DFT results

ReSrSi (P4/nmm) was studied in r2SCAN+rVV10, where its unit cell volume equals 142.7 Å³ and its number of atoms in the cell equals 6.
Within LC-ωPBE, Ca<sub>3</sub>PBr<sub>2</sub>Cl (P4/mmm) is found to have a unit cell volume (Z = 1) of 195.9 Å³.
Within DFT (PBEsol), HgCu<sub>2</sub>O<sub>3</sub> (R-3m) is found to have a unit cell volume (hexagonal axes) of 204.3 Å³ and a number of atoms in the cell of 18.
Within DFT (PBEsol), CdPt<sub>5</sub>Si (P4/mmm) is found to have a unit cell volume of 109.2 Å³ and a number of formula units Z of 1.
Within DFT (PBE), hexagonal germanium dioxide is found to have a unit cell volume of 129.1 Å³, a number of formula units Z of 3 and a volume per atom of 14.34 Å³.
Within PBE+U, VMnNiO<sub>5</sub> (C2/c) is found to have a unit cell volume (32 atoms) of 397.1 Å³.
Within r2SCAN+rVV10, GaSiS<sub>3</sub> (P-31m) is found to have a unit cell volume of 199.4 Å³ and a number of atoms in the cell of 10.
Within r2SCAN+D3(BJ)-ATM, ZnLa<sub>2</sub>BaO<sub>5</sub> (I4/mcm) is found to have a unit cell volume (36 atoms) of 548.1 Å³.